Computed values

AuCd-type NbPt; PBEsol+DMFT; electronic specific heat coefficient: 4.256 mJ/(mol K²)